Calculated properties

Rb$_2$B$_2$S$_7$ (space group C2/c) was studied in r²SCAN with spin–orbit coupling, where its valence spin splitting equals 0.00 meV, its valence spin splitting coefficient α equals 0.00 eV Å, its conduction spin splitting equals 0.00 meV and its conduction spin splitting coefficient α equals 0.00 eV Å.
orthorhombic Cu$_3$Sn(100) deposited on orthorhombic Zn$_2$PN$_3$(100) was studied in r²SCAN+rVV10, where its shortest distance across equals 2.04 Å and its interface dipole equals 0.72 eV.